Calculated properties

YbSn (space group No. 123); r2SCAN+rVV10; unit-cell volume (Z = 1) 51.72 Å³
Na3AlGa2O6 (space group No. 12); CAM-B3LYP; unit-cell volume (24 atoms) 237.1 Å³
InTaN (space group No. 36); r²SCAN; unit-cell volume 2507 Å³; number of atoms in the cell 156
FeN2 (space group No. 58); r²SCAN (remark: doubtful: it relaxed to a cell whose proportions differ from the given one's by over 8%); unit-cell volume 48.22 Å³; number of atoms in the cell 6; volume per atom 8.037 Å³
InGa2PAs2 (space group No. 8); LDA; unit-cell volume 276.3 Å³; number of atoms in the cell 12
BaV2O6·H2O (space group No. 19); revPBE+D3; unit-cell volume (Z = 4) 657.6 Å³
Co2InGe2 (space group C2/m); PET-OMat-S (machine-learned potential); unit-cell volume 156.2 Å³; number of formula units Z 2
Ni2CuSn (space group No. 139); PBEsol; unit-cell volume (Z = 2) 102.3 Å³; volume per atom 12.79 Å³
YScIrNi (space group No. 216); PBEsol; unit-cell volume (Z = 4) 279.2 Å³
ZrBr (space group P3m1); r2SCAN+rVV10; unit-cell volume (Z = 4) 198.0 Å³
Ti2Mo3Mn6In (space group Immm); r²SCAN; unit-cell volume 363.4 Å³; number of atoms in the cell 24
TbPdZn (space group No. 189); r²SCAN; unit-cell volume (Z = 3) 175.3 Å³; volume per atom 19.48 Å³
CaSiN2 (space group No. 129); r²SCAN; unit-cell volume 92.10 Å³; number of atoms in the cell 8
InGa3P4 (space group Pmm2); TM (remark: doubtful: the cell isn't fully relaxed); unit-cell volume 170.4 Å³; number of formula units Z 1
CaMgP2Se6 (space group No. 163); HSEsol; unit-cell volume 511.8 Å³; number of atoms in the cell 20; volume per atom 25.59 Å³
RbCdIrBr4Cl2 (space group No. 5); MACE-MPA-0+D3(BJ) (machine-learned potential); unit-cell volume 582.6 Å³; number of atoms in the cell 18
Sc4AlRu3 (space group No. 229); PBEsol; unit-cell volume (Z = 2) 264.3 Å³
Ti2NbMo (space group No. 216); r²SCAN; unit-cell volume (16 atoms) 269.9 Å³
Mg5Sn3 (space group No. 123); r²SCAN; unit-cell volume 187.1 Å³; number of atoms in the cell 8
LaBiAl2O6 (space group No. 164); PBEsol; unit-cell volume 131.0 Å³; number of formula units Z 1
InSb (space group No. 63); PBEsol; unit-cell volume (24 atoms) 648.7 Å³
BaCaZr2O6 (space group No. 123); PBEsol; unit-cell volume 142.4 Å³; number of formula units Z 1
Ti2TaRh3 (space group No. 123); r²SCAN; unit-cell volume 90.22 Å³; number of atoms in the cell 6
AuAlSe2 (space group No. 122); PET-OMAD-S (machine-learned potential); unit-cell volume (16 atoms) 382.1 Å³; volume per atom 23.88 Å³
CaZnAsBr (space group No. 166); r2SCAN+rVV10; unit-cell volume (hexagonal axes, Z = 6) 593.5 Å³
Ti2Co3NiSi2Ge2 (space group No. 5); r²SCAN; unit-cell volume 262.8 Å³; number of formula units Z 2; volume per atom 13.14 Å³
TlCa5Co2(SeO3)8 (space group No. 5); r2SCAN+U; unit-cell volume (Z = 4) 2646 Å³
Cd3MgS3Te (space group No. 156); r²SCAN; unit-cell volume (8 atoms) 215.6 Å³; volume per atom 26.95 Å³
Sn3PbF8 (space group Pm-3m); PBEsol; unit-cell volume 197.1 Å³; number of atoms in the cell 12
AlIn3Ga4As8 (space group P3m1); PBE; unit-cell volume 413.3 Å³; number of formula units Z 1; volume per atom 25.83 Å³
CoPdHf3Si4 (space group Cm); PBEsol; unit-cell volume 275.9 Å³; number of atoms in the cell 18; volume per atom 15.33 Å³
fergusonite LaNbO4 (space group C2/c); PET-OMat-S (machine-learned potential); unit-cell volume (24 atoms) 348.3 Å³; volume per atom 14.51 Å³